When PuIn3 (Pm-3m, No. 221) is calculated with r2SCAN, the average Bader charge of Pu is 1.03 e and the average Bader charge of In is -0.34 e.

We ran r2SCAN on Dy2Co3Ga9 (Cmcm) and found that its average Bader charge of Dy is 1.47 e, its average Bader charge of Co is -0.55 e and its average Bader charge of Ga is -0.14 e.